Computed values

compound & symmetry & method & Fermi-level density of states g(E$_F$) in the presence of SOC [per eV per atom] \\
\hline
Pd$_2$PtZn$_5$ & I4/mmm, no. 139 & r2SCAN & 0.27 \\
ScRhPtGa & I$\bar{4}$m2, no. 119 & r2SCAN & 0.24 \\